Computed values

When recoil-free γ-ray resonance absorption by antimony-121 in hexagonal Nb4C2SbAs (space group P-6m2) is calculated with DFT (r2SCAN), the isomeric shift of Sb referred to InSb is 0.66 mm/s, the signed quadrupole coupling constant (QCC) of Sb is 7.28 mm/s, the electric field gradient (EFG) V_zz at antimony nuclei is -16.6 ×10²¹ V/m² and the Sb-site field-gradient asymmetry parameter is 0.00.